First-principles data

compound & space group & functional & result \\
\hline
β1-NiZn & P4/mmm & r2SCAN & percentage change in lattice constant a for a volume change of 1% 0.32; percent change in lattice parameter c per 1% change in volume 0.36 \\
Au2 F8 Ni1 & P2$_{1}$/c & r2SCAN+U & percentage change in lattice constant a for a volume change of 1% 0.14; percent change in lattice parameter b per 1% change in volume 0.54; percent change in lattice parameter c per 1% change in volume 0.31 \\
Ba2 Br1 In1 O3 & P4/nmm & r2SCAN & percentage change in lattice constant a for a volume change of 1% 0.15; percent change in lattice parameter c per 1% change in volume 0.70 \\
ordered BeGe$_{0.5}$Si$_{0.5}$P$_{2}$ & I$\bar{4}$ & r2SCAN & percentage change in lattice constant a for a volume change of 1% 0.34; percent change in lattice parameter c per 1% change in volume 0.32 \\